Computed values

With HSE, we obtain for BeSiN2 [Pmc2_1, #26] a magnetic moment of 0.00 μB per formula unit. With GGA-PBEsol, we obtain for PuSn2 [Cmmm, #65] a magnetic moment of 0.00 μB per formula unit.